- Sc6TeSe5 (C2/m): r2SCAN, with independent particles film's extinction coefficient k at 365 nm 0.76, film's refractive index n at 365 nm 2.41
- Pt2MnSe6 (C2/m): r2SCAN with the gap of HSE06, with independent particles film's extinction coefficient k at 365 nm 2.53, film's refractive index n at 365 nm 2.45
- MgFeCrO4 (P4122): r2SCAN+U with the gap of HSE06, with independent particles film's extinction coefficient k at 365 nm 0.08, film's refractive index n at 365 nm 2.51
- Rh2Ba (Fd-3m): r2SCAN, with independent particles film's extinction coefficient k at 365 nm 2.40, film's refractive index n at 365 nm 2.78